Computed values

When Pt4Zn3Ga in I4/mmm, tetragonal is calculated with r2SCAN, the conventional cell volume (Z = 2) is 228.4 Å³.

When SnGeSi6 in Pmm2, orthorhombic is calculated with MS2, the conventional cell volume is 175.8 Å³, the number of formula units Z is 1 and the volume per atom is 21.98 Å³.